r²SCAN+U predicts that Cu5Zn4Te3O18 (C2/c) has an energy above the ground-state hull of 27 meV atom⁻¹, a theoretical density of 6.17 g/cm^3 and a formation energy with SOC of -1.200 eV/atom. r²SCAN+rVV10 gives RbNaNpCl5 (#15) an energy above the ground-state hull of 100 meV atom⁻¹, an E_coh of 3.98 eV/atom, a theoretical density of 3.35 g/cm^3 and a formation energy with SOC of -2.270 eV/atom.